Computed values

compound & space group & system & functional & remark & result \\
\hline
RbTlGeS3 & C2/m & - & r²SCAN+rVV10 & - & volumetric mass density 4.49 g/cc; decomposition energy (negative if stable) -7 meV per atom; energy of cohesion 3.57 eV atom⁻¹ \\
GaSbSSe$_{2}$ & No. 156 & - & optPBE-vdW & - & ΔH$_{f}$ -0.39 eV atom⁻¹ \\
sodium barium tin oxide (Na$_{2}$BaSnO$_{4}$) & No. 121 & - & r²SCAN & - & Sn–O nearest-neighbor distance 1.97 Å; Na–O nearest-neighbor distance 2.27 Å; Ba–O nearest-neighbor distance 2.76 Å \\
Mn3C2 & R-3c & - & r²SCAN & - & plasma frequency ω$_{p}$ 3.32 eV; RMS Fermi velocity 4.06 ×10⁵ m/s; ρ$_{0}$ × λ 20.0 ×10⁻¹⁶ Ω m²; minimum unscreened plasma frequency 2.88 eV; ħω_p (max) 4.05 eV; ρ × λ (best axis) 14.2 ×10⁻¹⁶ Ω m² \\
rubidium lutetium scandium sulfide (Rb$_{2}$LuScS$_{4}$) & No. 164 & at 600 kelvin & r²SCAN+rVV10 & - & phonon thermal conductivity (κ$_{ph}$) 2.0 W/m-K; isotopically pure κ$_{ph}$ 2.0 W/m-K; lattice thermal conductivity including grain-boundary scattering (100 nm grains) 1.6 W/m-K; lattice thermal diffusivity (D$_{lat}$) 1.2 mm²/s; C$_{V}$ per unit volume 1.64 MJ/(m³ K); C$_{v}$-weighted anharmonic phonon linewidth as % of frequency 3.5 \\
Ag-Au-Ga compound Ag$_{3}$Au$_{4}$Ga & No. 139 & - & r²SCAN & - & V$_{zz}$ at the Ga nucleus -0.23 ×10²¹ V/m²; Ga quadrupolar asymmetry parameter η$_{Q}$ 0.00; magnitude of e²qQ/h at the Ga site 0.959 MHz; highest-frequency Ga NQR line 0.479 MHz \\
barium manganese beryllium phosphide (Ba$_{12}$Mn$_{23}$BeP$_{24}$) & No. 23 & - & HSEsol & the magnetic order is undecided & largest atomic magnetic moment 4.02 Bohr magnetons; magnetization 0.05 T \\
zirconium tantalum germanide (Zr$_{2}$Ta$_{3}$Ge$_{4}$) & No. 62 & (121) surface & r²SCAN & - & surface energy 1.83 J/m2 \\
Nb-W-Mo compound Nb$_{4}$W$_{5}$Mo & No. 123 & - & r²SCAN & - & width of the hyperbolic region 0.00 eV; average interband contribution to Im(ε) in the 800–2500 nm range 31 \\
C$_{12}$H$_{16}$Br$_{2}$MnN$_{8}$ & No. 15 & - & r²SCAN+rVV10 & - & cell volume per atom 10.6 Å³/atom \\
Ti-Au-Zn compound TiAuZn$_{2}$ & No. 123 & - & MACE-MPA-0 (machine-learned potential) & - & cell volume per atom 16.0 Å³/atom \\
monoclinic Cs3KRb2Au3F3 & Cm, #8 & - & GGA-PBEsol & - & lowest zone-center optical phonon frequency (negative if imaginary) 23.44 cm^-1 \\